Calculated properties

orthorhombic AuTaS3 (space group Pnma, orthorhombic)
functional: r2SCAN
volume of the conventional unit cell: 437.2 Å³
number of atoms in the cell: 20
volume per atom: 21.86 Å³

InZrCu4 (space group F-43m)
functional: WC
volume of the conventional unit cell: 346.0 Å³
number of atoms in the cell: 24

orthorhombic Zr3AlN (space group Cmcm, orthorhombic)
functional: r2SCAN
volume of the conventional unit cell: 349.8 Å³
number of formula units Z: 4
volume per atom: 17.49 Å³

cubic perovskite PbSnO3
functional: r2SCAN
volume of the conventional unit cell: 67.96 Å³
number of formula units Z: 1
volume per atom: 13.59 Å³

rhombohedral B6S (space group R-3m, rhombohedral)
functional: r2SCAN
volume of the conventional unit cell (hexagonal axes): 372.5 Å³
number of atoms in the cell: 42

Pb2CdSnS4 (space group R3m)
functional: r2SCAN
volume of the conventional unit cell (hexagonal axes): 587.3 Å³
number of formula units Z: 3
volume per atom: 24.47 Å³

orthorhombic Ni5Zn6 (space group Immm, orthorhombic)
functional: r2SCAN
volume of the conventional unit cell (Z = 2): 269.9 Å³

δ-NbN
functional: revTPSS
volume of the conventional unit cell: 85.44 Å³
number of formula units Z: 4